Computed values

an optimally tuned hybrid (PBE-based) gives Ba6CdSn3Nb2O18 in I4/m a tuned share of exact exchange at short range of 24.3 % and a spread of the Wannier function that it's tuned on of 1.39 Å².
an optimally tuned hybrid (PBE-based) predicts that SbF3 in Aea2 has a tuned share of exact exchange at short range of 42.3 % and a spread of the Wannier function that it's tuned on of 2.33 Å².
an optimally tuned hybrid (PBE-based) predicts that InOI in Pmmn has a tuned share of exact exchange at short range of 40.7 % and a spread of the Wannier function that it's tuned on of 2.09 Å².
an optimally tuned hybrid (PBE-based) gives tin(II) bromide iodide in Pnma a tuned share of exact exchange at short range of 35.0 % and a spread of the Wannier function that it's tuned on of 3.43 Å².
an optimally tuned hybrid (PBE-based) predicts that the barium cadmium phosphide BaCd2P2 in P-3m1 has a tuned share of exact exchange at short range of 18.7 % and a spread of the Wannier function that it's tuned on of 4.07 Å².
an optimally tuned hybrid (PBE-based) predicts that the thallium aluminum oxide TlAlO2 in R32 has a tuned share of exact exchange at short range of 27.6 % and a spread of the Wannier function that it's tuned on of 1.25 Å².
an optimally tuned hybrid (PBE-based) predicts that cadmium bromide in P-3m1 has a tuned share of exact exchange at short range of 40.0 % and a spread of the Wannier function that it's tuned on of 2.11 Å².
an optimally tuned hybrid (PBE-based) predicts that Rb2OTe in P31m has a tuned share of exact exchange at short range of 46.1 % and a spread of the Wannier function that it's tuned on of 3.35 Å².
an optimally tuned hybrid (PBE-based) predicts that matlockite (lead chlorofluoride) in P4/nmm has a tuned share of exact exchange at short range of 35.6 % and a spread of the Wannier function that it's tuned on of 2.22 Å².
an optimally tuned hybrid (PBE-based) gives barium pyrosulfate in P1 a tuned share of exact exchange at short range of 42.7 % and a spread of the Wannier function that it's tuned on of 2.73 Å².
an optimally tuned hybrid (PBE-based) predicts that AlAgGeSe4 in I-4 has a tuned share of exact exchange at short range of 31.8 % and a spread of the Wannier function that it's tuned on of 2.39 Å².
an optimally tuned hybrid (PBE-based) predicts that ZnGeN2 in Pmc21 has a tuned share of exact exchange at short range of 21.6 % and a spread of the Wannier function that it's tuned on of 1.39 Å².
an optimally tuned hybrid (PBE-based) gives the rubidium gold arsenide Rb3Au3As2 in R-3m a tuned share of exact exchange at short range of 24.4 % and a spread of the Wannier function that it's tuned on of 3.96 Å².
an optimally tuned hybrid (PBE-based) predicts that the strontium lead sulfide SrPbS2 in I41/amd has a tuned share of exact exchange at short range of 24.6 % and a spread of the Wannier function that it's tuned on of 4.85 Å².
an optimally tuned hybrid (PBE-based) gives the calcium magnesium arsenide CaMg2As2 in P-3m1 a tuned share of exact exchange at short range of 30.7 % and a spread of the Wannier function that it's tuned on of 3.24 Å².
an optimally tuned hybrid (PBE-based) gives BaZrO3 in Imma a tuned share of exact exchange at short range of 23.7 % and a spread of the Wannier function that it's tuned on of 1.49 Å².